Computed values

According to r2SCAN, AgCdInF6 (space group P42nm, No. 102) has an energy above hull of 33 meV/atom, a cohesive energy of 3.60 eV/atom and a density of 5.32 g/cm³.
At the r2SCAN+rVV10 level, CsCuPS3 (space group P21/c) shows an energy above hull of 0.0 meV/atom, a cohesive energy of 3.73 eV/atom and a density of 3.58 g/cm³.
At the r2SCAN level, NaMoO3F (space group P21/m) shows an energy above hull of 0.0 meV/atom, a cohesive energy of 5.07 eV/atom and a density of 3.83 g/cm³.
At the r2SCAN level, α-cristobalite GaPO4 shows an energy above hull of 8 meV/atom, a cohesive energy of 5.24 eV/atom and a density of 3.27 g/cm³. In experiments on it, the density is 3.26 g/cm³ (orthorhombic (pseudotetragonal), metastable modification, X-ray density).
At the r2SCAN level, Na4BeP2 (space group R-3m, No. 166) shows an energy above hull of 9 meV/atom, a cohesive energy of 2.64 eV/atom and a density of 1.66 g/cm³.
According to r2SCAN+U, RbNiCrF6 (space group P312) has an energy above hull of 17 meV/atom and a density of 3.54 g/cm³.
At the r2SCAN+rVV10 level, Li2SeO3 (space group P-1, No. 2) shows an energy above hull of 0.0 meV/atom, a cohesive energy of 4.14 eV/atom and a density of 3.25 g/cm³.
According to r2SCAN, CsBaRhO3 (space group C2/m, No. 12) has an energy above hull of 23 meV/atom, a cohesive energy of 4.51 eV/atom and a density of 5.91 g/cm³.
At the r2SCAN level, Ba3Pb(BO3)3 (space group R-3, No. 148) shows an energy above hull of 2 meV/atom, a cohesive energy of 6.02 eV/atom, a density of 5.60 g/cm³ and a formation energy with spin-orbit coupling of -2.684 eV/atom.
According to r2SCAN+U+rVV10, CoPt(NH3)4(C2O4)2·4H2O (space group I222, No. 23) has an energy above hull of 47 meV/atom, a density of 2.51 g/cm³ and a formation energy with spin-orbit coupling of -0.892 eV/atom.
At the r2SCAN level, Li2HfTiIr2Sn2 (space group P-4m2) shows an energy above hull of 4 meV/atom, a cohesive energy of 5.15 eV/atom, a density of 11.16 g/cm³ and a formation energy with spin-orbit coupling of -0.776 eV/atom.
According to r2SCAN+rVV10, Y3In3PaSe8 (space group R-3m, No. 166) has an energy above hull of 48 meV/atom, a cohesive energy of 4.80 eV/atom, a density of 5.44 g/cm³ and a formation energy with spin-orbit coupling of -1.502 eV/atom.
According to r2SCAN+rVV10, CaZrCl6 (space group P-31c, No. 163) has an energy above hull of 5 meV/atom, a cohesive energy of 4.41 eV/atom and a density of 2.70 g/cm³.
At the r2SCAN+rVV10 level, NaSe2 (space group I-42d, No. 122) shows an energy above hull of 1 meV/atom, a cohesive energy of 2.86 eV/atom and a density of 3.89 g/cm³.
According to r2SCAN+rVV10, C8H10CdCl2N4 (space group Pc, No. 7) has an energy above hull of 193 meV/atom, a cohesive energy of 4.54 eV/atom and a density of 2.05 g/cm³.
At the r2SCAN+rVV10 level, C12H8O2S (space group P21, No. 4) shows an energy above hull of 215 meV/atom, a cohesive energy of 5.34 eV/atom and a density of 1.50 g/cm³.